{"compound": "AlNi4", "space_group": "I4/m, #87", "method": "r²SCAN", "total spin moment per formula unit [μB]": 1.53}